Crystal, Symmetry, Theory, Remark, Result
Ca2ScVO6, P21/c, DFT (PBE), -, volume of the conventional unit cell 237.1 Å³; number of formula units Z 2
Nb2WZn, P4/mmm, DFT (PBEsol), -, cell volume V 64.47 Å³; number of atoms in the cell 4
In4GaBP3As3, Cm, DFT (LDA), -, unit cell volume 541.1 Å³; number of formula units Z 2
Ni3Al4, C2/m, PET-OMAD-S (machine-learned potential), -, unit cell volume (Z = 2) 197.8 Å³; volume per atom 14.13 Å³
Mg2Y6Ga3Si, I4mm, DFT (r2SCAN), -, cell volume 574.9 Å³; number of formula units Z 2
CsPbInBr5Cl, P1, DFT (PBEsol), doubtful, unit cell volume (Z = 1) 362.5 Å³
CSi2, Imma, non-SCC DFTB (tight binding), doubtful: it relaxed to a cell whose proportions differ from the given one's by over 8%, unit cell volume 185.2 Å³; number of atoms in the cell 12
LiSiB, F-43m, DFT (r2SCAN), -, unit cell volume (Z = 4) 124.4 Å³
Mg2TeS, P-4m2, DFT (PBEsol), doubtful, conventional cell volume 109.8 Å³; number of formula units Z 1
V3CAs, Pnma, DFT (LDA), -, unit cell volume 228.2 Å³; number of formula units Z 4
Cu4ZrSe4, P2/m, DFT (r2SCAN), -, volume of the conventional unit cell 172.4 Å³; number of atoms in the cell 9
MgCuAs, P4/nmm, DFT (r2SCAN), -, cell volume V (6 atoms) 98.28 Å³; volume per atom 16.38 Å³
MnVSe, F-43m, DFT (PBE), -, unit cell volume (12 atoms) 170.0 Å³
Si2O(SO4)3, R-3c, DFT (r2SCAN), -, "conventional cell volume (hexagonal axes, Z = 6) 1751 Å³; volume per atom 16.21 Å³"
Mn2Rh4SnSb, R-3m, DFT (r2SCAN), -, unit cell volume (hexagonal axes) 369.4 Å³; number of formula units Z 3
CuCdZn5Se7, R3m, DFT (PBEsol), -, unit cell volume (hexagonal axes) 952.1 Å³; number of atoms in the cell 42; volume per atom 22.67 Å³
Tl3La2Br12Cl3, R32, r2SCAN+rVV10, -, "cell volume (hexagonal axes, Z = 3) 3608 Å³"
CaHgPb, P63/mmc, r2SCAN+rVV10, -, unit cell volume (6 atoms) 165.1 Å³
YAgSn, P63mc, DFT (r2SCAN), -, unit cell volume 142.8 Å³; number of atoms in the cell 6; volume per atom 23.80 Å³
BiAlO3, Cm, DFT (PBEsol), -, cell volume 257.9 Å³; number of atoms in the cell 20
Cs2TiCl6, Fm-3m, PET-MAD-S 1.6 (machine-learned potential), -, volume of the conventional unit cell (Z = 4) 1094 Å³
SnSeS, Imma, DFT (PBEsol), -, unit cell volume (Z = 8) 594.6 Å³
Zn3InAl6, P1, DFT (PBEsol), -, volume of the conventional unit cell (10 atoms) 166.7 Å³
Y2Ni3Si5, Ibam, DFT (r2SCAN), -, volume of the unit cell (Z = 4) 595.2 Å³